Q: What does r2SCAN give for antiperovskite Dy3InN (remark: metallic, and in good metals electrons carry most of the heat)?
A: The Pugh's ratio B/G is 1.34, the vl is 4.53 km/s, the S-wave velocity VS is 2.77 km/s, the mean sound velocity vm is 3.06 km/s, the θD is 325 K and the minimum lattice contribution to the thermal conductivity is 0.71 W m⁻¹ K⁻¹.